{"formula": "Mg6SiO8", "sg": "Fm-3m", "xc": "r2SCAN", "cell volume (Z = 4) [Å³]": 573.0}
{"formula": "tetragonal YTeI", "sg": "P4/nmm", "xc": "r2SCAN", "cell volume (6 atoms) [Å³]": 192.6}
{"formula": "orthorhombic CsEuI3", "sg": "Pnma", "xc": "r²SCAN+rVV10", "cell volume (20 atoms) [Å³]": 947.4}
{"formula": "monoclinic TaW2Mo4", "sg": "Cm", "xc": "PBEsol", "cell volume [Å³]": 219.9, "number of formula units Z": 2}
{"formula": "hexagonal AuCuGa2O4", "sg": "P-6m2", "xc": "mBEEF", "remark": "doubtful: the cell isn't fully relaxed", "cell volume [Å³]": 92.17, "number of formula units Z": 1}
{"formula": "cubic double perovskite La2CoFeO6", "xc": "PET-OMat-S (machine-learned potential)", "cell volume [Å³]": 463.1, "number of atoms in the cell": 40}
{"formula": "Zr2NiRu", "sg": "Fm-3m", "xc": "r2SCAN", "cell volume [Å³]": 271.4, "number of atoms in the cell": 16}
{"formula": "CaAg2Se2", "sg": "P-3m1", "xc": "r²SCAN+rVV10", "cell volume (5 atoms) [Å³]": 113.7, "volume per atom [Å³]": 22.73}
{"formula": "tetragonal La2RuFeSi2", "sg": "P-4m2", "xc": "PBE", "cell volume [Å³]": 125.6, "number of atoms in the cell": 6}
{"formula": "triclinic (C2H6SBr)2(TeBr6)", "sg": "P-1", "xc": "rev-vdW-DF2", "cell volume [Å³]": 500.0, "number of formula units Z": 1}
{"formula": "rhombohedral Pt2Cu3Al2", "sg": "R3m", "xc": "PET-OMAD-S (machine-learned potential)", "cell volume (hexagonal axes, Z = 3) [Å³]": 283.6}
{"formula": "rhombohedral CdSiN2", "sg": "R3m", "xc": "PBE", "cell volume (hexagonal axes) [Å³]": 150.3, "number of formula units Z": 3}
{"formula": "tetragonal MoCo4Al5", "sg": "P4/mmm", "xc": "r²SCAN+SOC", "cell volume (Z = 1) [Å³]": 120.1}
{"formula": "trigonal Nb4W2Mo3", "sg": "P-3m1", "xc": "PBEsol", "cell volume (9 atoms) [Å³]": 146.6}
{"formula": "trigonal MgHgMo2N4", "sg": "P-3m1", "xc": "PBEsol", "cell volume [Å³]": 91.52, "number of formula units Z": 1, "volume per atom [Å³]": 11.44}
{"formula": "Ti3In5", "sg": "Cmmm", "xc": "r2SCAN", "cell volume (16 atoms) [Å³]": 325.6}
{"formula": "L12 Fe3Ga", "xc": "PBEsol", "cell volume [Å³]": 46.59, "number of formula units Z": 1}
{"formula": "rhombohedral KZr3P2S2", "sg": "R-3m", "xc": "r2SCAN", "cell volume (hexagonal axes, Z = 3) [Å³]": 494.2}
{"formula": "RhO2", "sg": "Fm-3m", "xc": "PBEsol", "cell volume [Å³]": 113.8, "number of atoms in the cell": 12}
{"formula": "orthorhombic SeO3", "sg": "Cmcm", "xc": "rev-vdW-DF2", "cell volume [Å³]": 310.8, "number of formula units Z": 4}
{"formula": "MgZr2Cu", "sg": "P4/mmm", "xc": "revTPSS", "cell volume (Z = 1) [Å³]": 77.28}
{"formula": "monoclinic Hg3AsClI2", "sg": "Pm", "xc": "SCAN+rVV10", "cell volume (7 atoms) [Å³]": 224.7}
{"formula": "TlCaUCl6", "sg": "P-31c", "xc": "r²SCAN+U", "cell volume (18 atoms) [Å³]": 607.9, "volume per atom [Å³]": 33.77}
{"formula": "Pd2CuAg5", "sg": "I4mm", "xc": "r2SCAN", "cell volume (Z = 2) [Å³]": 254.6}
{"formula": "rhombohedral FrRb2Ag3As2", "sg": "R-3m", "xc": "rev-vdW-DF2", "cell volume (hexagonal axes) [Å³]": 735.1, "number of formula units Z": 3, "volume per atom [Å³]": 30.63}
{"formula": "hexagonal ScBe3As3", "sg": "P6_3/mmc", "xc": "r²SCAN+rVV10", "cell volume (Z = 2) [Å³]": 230.7}
{"formula": "double perovskite Ba2MgWO6", "xc": "vdW-DF2", "cell volume [Å³]": 577.0, "number of atoms in the cell": 40, "volume per atom [Å³]": 14.43}
{"formula": "CaMgAlPN4", "sg": "Pc", "xc": "r2SCAN", "cell volume (Z = 2) [Å³]": 189.4}
{"formula": "Hf5TaTe2S", "sg": "Amm2", "xc": "PBE", "cell volume [Å³]": 364.0, "number of atoms in the cell": 18}
{"formula": "orthorhombic Dy5Fe2Rh12C10", "sg": "Fmmm", "xc": "PBE", "cell volume (116 atoms) [Å³]": 1479}
{"formula": "sphalerite (ZnS)", "xc": "PET-MAD-S 1.6 (machine-learned potential)", "cell volume (8 atoms) [Å³]": 156.7}
{"formula": "hexagonal Mo3Re2B4C3", "sg": "P-6m2", "xc": "r2SCAN", "cell volume (Z = 1) [Å³]": 116.8, "volume per atom [Å³]": 9.730}